When hafnium tantalum oxide (HfTaO4) (R-3m) is calculated with PBE, the volume of the conventional unit cell (hexagonal axes, 18 atoms) is 192.3 Å³. When Ru2As3N (Pm) is calculated with PET-MAD-S 1.6 (machine-learned potential), the volume of the conventional unit cell (Z = 1) is 88.56 Å³. When MnCuAl2 (P4/mmm) is calculated with r²SCAN, the volume of the conventional unit cell (Z = 1) is 53.16 Å³ and the volume per atom is 13.29 Å³. We ran r²SCAN on potassium beryllium antimonide (KBeSb) (P-6m2) and found that its volume of the conventional unit cell is 83.37 Å³ and its number of atoms in the cell is 3.